First-principles data

orthorhombic LaPSe (Pnma), neutral V_P, 24 atoms per supercell / B3LYP / computed widest gap near the Fermi level: 0.831 eV / computed gap between filled and empty levels: 0.831 eV / net spin moment of the cell: 0.997 μB / largest spin moment on one atom: 0.118 μB
monoclinic Rh2Pt6Cu (C2/m) / r2SCAN / field gradient's asymmetry (Rh): 0.12 / field gradient Vzz (Cu): -1.02 ×10²¹ V/m² / field gradient's asymmetry (Cu): 0.62 / quadrupole coupling size (Cu): 5.42 MHz / highest NQR line (Cu): 2.88 MHz
orthorhombic AcMg2NbN4 (Pmn21) / r2SCAN / nearest neighbours (Nb–N): 1.94 Å / nearest neighbours (Mg–N): 2.08 Å / nearest neighbours (Ac–N): 2.47 Å
rhombohedral SrIrAs2 (R-3m) / r2SCAN / unscreened plasma energy of free electrons: 3.72 eV / least unscreened plasma energy over polarisations: 2.71 eV / lowest plasmon: 16.76 eV / sunlight absorbed by an opaque piece: 58 % / daylight through a 10 nm film: 39 % / width of hyperbolic range: 0.00 eV
cubic PdO2(211) surface (Pa-3) / r2SCAN+rVV10 / surface energy: 1.73 J/m²
monoclinic BiCrSe3 (P21/m), T/K = 600 / r2SCAN+rVV10 / lattice thermal conductivity within one 100 nm grain (a): 1.5 W/(m K) / lattice thermal conductivity within one 100 nm grain (b): 2.5 W/(m K) / lattice thermal conductivity within one 100 nm grain (c): 0.29 W/(m K)
rhombohedral Sr6YAl(BO3)6 (R-3), F_O, Wyck. 18f, x/a = 0.01, y/b = 0.26, z/c = 0.2 / r2SCAN with HSE06 band edges (remark: further charges may be stable) / transition level above valence band (+1/-1): 5.18 eV / transition level below conduction band (+1/-1): 1.64 eV
orthorhombic BaDy2NiO5 (Immm) / r2SCAN+U / shear modulus: 77 GPa / Young's modulus: 198 GPa
rhombohedral Ba2TiNbS6 (R-3m) / HSE06 / computed band gap: 0.51 eV
orthorhombic PdPtS2 (Pmmm) / r2SCAN shifted to the HSE06 gap / refractive index at 589 nm (along a): 3.76 / refractive index at 589 nm (along b): 3.48 / refractive index at 589 nm (along c): 4.81
tetragonal ordered Ta0.5Nb0.5C (P4/mmm) / r2SCAN / elastic constant (C11): 609 GPa / elastic constant (C12): 233 GPa / elastic constant (C13): 133 GPa / elastic constant (C33): 723 GPa / elastic constant (C44): 188 GPa / elastic constant (C66): 290 GPa
tetragonal MoCu2 (I4/mmm), lattice parameters set to NbCu2 values / HSE06 / computed band gap: 0.00 eV
monoclinic MgSn(AsO4)2 (C2/m) / r2SCAN / energy above hull: 31 meV/atom / cohesive energy: 4.55 eV/atom / density: 4.75 g/cm³ / formation energy with spin-orbit coupling: -1.762 eV/atom
tetragonal Ni7AlSb2As2 (I4/mmm) / r2SCAN / nearest neighbours (Ni–As): 2.30 Å / nearest neighbours (Ni–Al): 2.50 Å / nearest neighbours (Ni–Ni): 2.50 Å / nearest neighbours (Ni–Sb): 2.58 Å
orthorhombic Cr2ZrGeSe6 (Fdd2) / r2SCAN / largest atomic moment: 2.95 μB / magnetisation: 0.30 T / lead of parallel spins over the best other order: 19 meV per magnetic atom
BaMg(CO3)2 (R-3c), interstitial H / DD-RSH-CAM (remark: further charges may be stable) / transition level above valence band (+1/-1): 5.16 eV / transition level below conduction band (+1/-1): 3.91 eV
trigonal K3NaCo2Cl8 (P-3m1) / HSE06 / computed least direct gap: 4.61 eV
film of SrTe (100) on Ag2BaSnSe4 (001) / r2SCAN+rVV10 / work of separation: 0.346 J/m² / shortest distance across: 2.87 Å / interface dipole: -0.556 eV
tetragonal Ta5VW2 (I4/mmm) / r2SCAN / sizes of spin moments (with spin-orbit coupling, V): 1.44 μB
4H-SiC, Ti_Si–Si_C / r2SCAN / metastable transition level above valence band (+3/+2): -0.19 eV / metastable transition level above valence band (+2/+1): -0.23 eV
tetragonal Pt2CoAl3 (P4/mmm), uniaxial strain ε = -0.75% along [110] / PET-OMAD-S (machine-learned potential) / lowest optical phonon at the zone centre (negative if imaginary): 55.12 cm⁻¹
triclinic C10H14INO3 (P-1) / r2SCAN+rVV10 / elastic constant (C24): 1.7 GPa / elastic constant (C25): -0.9 GPa / elastic constant (C26): -1.2 GPa / elastic constant (C34): -1.3 GPa / elastic constant (C35): 1.8 GPa / elastic constant (C36): 1.2 GPa
tetragonal Li2CaHfF8 (I-4) / GW (G0W0 from r2SCAN) / computed least direct gap: 12.07 eV / quasiparticle weight at valence top: 0.81 / quasiparticle weight at conduction bottom: 0.85 / computed band gap with spin-orbit coupling: 12.01 eV / computed least direct gap with spin-orbit coupling: 12.05 eV
Ni3(BO3)2 (Pnnm) / HSE06 / sizes of the largest moments within atomic spheres (Ni): 1.73 μB
orthorhombic DyAuAl (Pnma) / r2SCAN / electrons per atom (filled shells, Dy 5d): 2.1 / band centre from the Fermi level (filled shells, Dy 5d): -2.53 eV / electrons per atom (filled shells, Au 5d): 9.5 / band centre from the Fermi level (filled shells, Au 5d): -5.47 eV / electrons per atom (filled shells, Al 3p): 2.5 / band centre from the Fermi level (filled shells, Al 3p): -2.72 eV
monoclinic La2Ti3O9 (P21) / r2SCAN / elastic constant (C46): -12.8 GPa
rhombohedral Ca2Pd3Ga (R-3m) / HSE06 / elastic constant C33: 170.2 GPa / elastic constant C44: 22.21 GPa / Poisson's ratio (Hill average): 0.322 / longitudinal speed of sound in a polycrystal: 4.439 km/s / transverse speed of sound in a polycrystal: 2.277 km/s / elastic Debye temperature: 284.3 K
Na2Ca3PuS6 (C2/m) / r2SCAN shifted to the HSE06 gap / refractive index at long wavelengths: 2.25 / electronic permittivity: 5.05 / refractive index at 589 nm: 2.35 / birefringence at long wavelengths: 0.139 / birefringence at 589 nm: 0.029 / onset of direct absorption at 1 per μm: 1.95 eV
monoclinic Sc3Rh2Ge4 (C2/m) / r2SCAN / plasma frequency: 2.82 eV / rms Fermi velocity: 2.99 ×10⁵ m/s / resistivity times mean free path: 21.1 ×10⁻¹⁶ Ω m² / lowest plasma frequency: 1.93 eV / highest plasma frequency: 3.32 eV / resistivity times mean free path along best axis: 15.5 ×10⁻¹⁶ Ω m²
orthorhombic ScRhAl2 (Cmcm) / r2SCAN / states at the Fermi level per eV per atom of its element (Sc 3d): 0.87 / states at the Fermi level per eV per atom of its element (Rh 4d): 0.34 / states at the Fermi level per eV per atom of its element (Al 3p): 0.42
Zr2InC MAX phase (P63/mmc) / HSE06+SOC / undoped Seebeck coefficient (300 K): -1 μV/K / undoped Seebeck coefficient (600 K): 2 μV/K / undoped Seebeck coefficient (900 K): 7 μV/K
orthorhombic Eu5Sn3S12 (Pmc21) / HSE06 / computed gap of one spin: 1.73 eV